Simulation summary

r2SCAN+U run on CuMnSbO6 (space group P42nm), (100) surface, ending in 3 O over CuMnSb, pattern: 2 of 2 that end so finished: displacement of surface oxygen atoms away from the middle of the slab = 0.10 Å
r²SCAN run on Ag4P2S7 (space group C2/c), (001) surface, ending in Ag over S finished: displacement of surface silver atoms away from the middle of the slab = -1.03 Å
r²SCAN run on Rb4CuSi2O7 (space group P-1), (01-1) surface, ending in O over Rb finished: displacement of surface oxygen atoms away from the middle of the slab = -0.05 Å
r2SCAN+rVV10 run on InGeTe(0001) slab (space group R-3m, No. 166), top layer Te, then In finished: displacement of surface tellurium atoms away from the middle of the slab = -0.01 Å
r²SCAN run on NpAu2Si2(1 0 3) slab (space group I4/mmm, No. 139), top layer Au, then Si finished: displacement of surface gold atoms away from the middle of the slab = -0.32 Å
r²SCAN run on NiSbF(1 0 0) slab (space group Pmmn, No. 59), top layer a half-occupied layer of NiSbF, then NiSbF finished: displacement of surface nickel atoms away from the middle of the slab = -0.95 Å, displacement of surface antimony atoms away from the middle of the slab = 0.12 Å, displacement of surface fluorine atoms away from the middle of the slab = 0.95 Å
r²SCAN run on ScNiSi(1 0 1) slab (space group Pnma, No. 62), top layer Sc2Si, then Ni finished: displacement of surface scandium atoms away from the middle of the slab = -0.06 Å, displacement of surface silicon atoms away from the middle of the slab = -0.14 Å
r2SCAN+U run on MnTiF6(1 1 0) slab (space group Fm-3m, No. 225), top layer 2 F, then MnTiF2 finished: displacement of surface fluorine atoms away from the middle of the slab = -0.02 Å
r2SCAN+rVV10 run on Th5Bi3 (space group P63/mcm), (10-11) surface, ending in half a plane of Th over Bi, Th, ThBi, Th, Bi, 2 Th and Bi finished: displacement of surface thorium atoms away from the middle of the slab = -0.46 Å
r²SCAN run on SrPb(0 1 0) slab (space group Cmcm, No. 63), top layer Sr, then Pb finished: displacement of surface strontium atoms away from the middle of the slab = -0.12 Å
r²SCAN run on CaFeOSe(0 1 0) slab (space group Cmc2_1, No. 36), top layer Ca, then Se finished: displacement of surface calcium atoms away from the middle of the slab = -0.27 Å
r²SCAN run on Heusler Ni2ZrAl(1 1 0) slab, top layer Ni2ZrAl, then Ni2ZrAl finished: displacement of surface nickel atoms away from the middle of the slab = -0.15 Å, displacement of surface zirconium atoms away from the middle of the slab = 0.16 Å, displacement of surface aluminum atoms away from the middle of the slab = -0.06 Å
r²SCAN run on Pt5Ga3(2 2 1) slab (space group Cmmm, No. 65), top layer PtGa, then Pt3Ga finished: displacement of surface gallium atoms away from the middle of the slab = -0.01 Å, displacement of surface platinum atoms away from the middle of the slab = -0.20 Å
r²SCAN run on Sr3Fe2O7(1 0 3) slab (space group I4/mmm, No. 139), top layer a half-occupied layer of FeO, then a half-occupied layer of Sr, O, a half-occupied layer of FeO and O finished: displacement of surface iron atoms away from the middle of the slab = -0.14 Å, displacement of surface oxygen atoms away from the middle of the slab = 0.25 Å
r²SCAN run on CrV2S4(1 1 0) slab (space group C2/m, No. 12), top layer S, then V finished: displacement of surface sulfur atoms away from the middle of the slab = 0.10 Å
r²SCAN run on Te2O5(1 0 0) slab (space group P2_1, No. 4), top layer O, then O finished: displacement of surface oxygen atoms away from the middle of the slab = 0.22 Å
r²SCAN run on Tm6ReO12 (space group R-3), (21-34) surface, ending in O (out of Tm6ReO12) over Tm6ReO11 (out of Tm6ReO12) and Tm6ReO12 finished: displacement of surface oxygen atoms away from the middle of the slab = -0.06 Å
r²SCAN run on La2NbO5(2 1 1) slab (space group I4/m, No. 87), top layer O (out of 4 O), then 3 O (out of 4 O) and Nb finished: displacement of surface oxygen atoms away from the middle of the slab = 0.30 Å
r2SCAN+rVV10 run on InAsSe3(0 1 0) slab (space group Cmc2_1, No. 36), top layer Se, then Se and As finished: displacement of surface selenium atoms away from the middle of the slab = -0.01 Å
r²SCAN run on BiScTeO6 (space group P-31c), (10-12) surface, ending in O over O and O finished: displacement of surface oxygen atoms away from the middle of the slab = -0.03 Å
r2SCAN+rVV10 run on rhombohedral As2Te3(0001) slab, top layer Te, then As finished: displacement of surface tellurium atoms away from the middle of the slab = -0.01 Å
r2SCAN+U+rVV10 run on CrF5(0 1 0) slab (space group Pbcm, No. 57), top layer a half-occupied layer of F, then F finished: displacement of surface fluorine atoms away from the middle of the slab = -0.22 Å
r2SCAN+rVV10 run on K4ZnBi2(0 1 0) slab (space group C222_1, No. 20), top layer a half-occupied layer of K, then K2Zn finished: displacement of surface potassium atoms away from the middle of the slab = -0.32 Å
r²SCAN run on Li2Cu2TeO6(0 0 1) slab (space group C2/m, No. 12), top layer a half-occupied layer of Li, then 2 O, pattern: 1 of 2 that end so finished: displacement of surface lithium atoms away from the middle of the slab = -0.39 Å
r²SCAN run on Y2Mo4O15(0 1 1) slab (space group P2_1/c, No. 14), top layer O, then 2 O finished: displacement of surface oxygen atoms away from the middle of the slab = -0.02 Å
r²SCAN run on MgP2(1 0 1) slab (space group P4_32_12, No. 96), top layer Mg (out of MgP), then P (out of MgP) and P finished: displacement of surface magnesium atoms away from the middle of the slab = -1.60 Å
r²SCAN run on La5Sn3(2 1 1) slab (space group I4/mcm, No. 140), top layer La, then La finished: displacement of surface lanthanum atoms away from the middle of the slab = -0.41 Å
r2SCAN+rVV10 run on C2H4LiO5P (space group P21/c), (021) surface, ending in half a plane of H over LiO finished: displacement of surface hydrogen atoms away from the middle of the slab = -0.18 Å
r²SCAN run on MgZn4S5(11-20) slab (space group P3m1, No. 156), top layer MgZn4S5, then MgZn4S5 finished: displacement of surface magnesium atoms away from the middle of the slab = -0.11 Å
r2SCAN+rVV10 run on AgSn2TeS3(01-15) slab (space group R-3m, No. 166), top layer a half-occupied layer of Sn, then 2 S finished: displacement of surface tin atoms away from the middle of the slab = -0.35 Å
r²SCAN run on La2Al3Ge4(1 0 1) slab (space group Cmce, No. 64), top layer La, then Ge finished: displacement of surface lanthanum atoms away from the middle of the slab = -0.21 Å
r²SCAN run on MgCo2Si(1 1 0) slab (space group P4/mmm, No. 123), top layer MgCo2Si, then MgCo2Si finished: displacement of surface magnesium atoms away from the middle of the slab = 0.29 Å, displacement of surface cobalt atoms away from the middle of the slab = -0.06 Å, displacement of surface silicon atoms away from the middle of the slab = 0.01 Å